Simulation summary

| Crystal | Symmetry | Theory | Remark | Magnetic moment per formula unit [μB] |
|---|---|---|---|---|
| LiLu2CuTe4 | P3m1 | r²SCAN+rVV10 | - | 0.00 |
| SmS2 | P2_1/c | DFT-PBEsol | other calculations of this phase find no net moment | 5.13 |
| Ti3AlCo4 | Im-3m | DFT-PBEsol | another spin order may be lower | 2.01 |
| Nb5Ir13Pd2 | P4/mmm | DFT-r2SCAN | - | 0.00 |